Calculated properties

r²SCAN predicts that orthorhombic BaCaZnF$_{6}$ (Imma, no. 74) has a Ba 5p orbital occupancy per atom of 6.0, a VBM-referenced center of mass of the occupied Ba 5p partial DOS of -10.02 eV, a Zn 3d orbital occupancy per atom of 10, a VBM-referenced center of mass of the occupied Zn 3d partial DOS of -3.02 eV, a F 2p orbital occupancy per atom of 5.8 and a VBM-referenced center of mass of the occupied F 2p partial DOS of -2.65 eV.